First-principles data

dielectric-dependent PBE0 predicts that the a-Si2Y2O7/InP interface (remark: a learned potential made the glass; this method failed its lab check) has a calculated band gap of the dielectric of 7.296 eV.
dielectric-dependent PBE0 gives amorphous Ti0.9Hf0.1O2 on 4H-SiC (remark: a learned potential made the glass) a calculated band gap of the dielectric of 4.67 eV.